{"formula": "InGaSbN", "sg": "P4/nmm", "xc": "hybrid DFT (HSE06)", "cell volume [Å³]": 164.1, "number of formula units Z": 2}
{"formula": "LaBiAl2O6", "sg": "I-42m", "xc": "SevenNet-l3i5 (machine-learned potential)", "cell volume (Z = 2) [Å³]": 221.2, "volume per atom [Å³]": 11.06}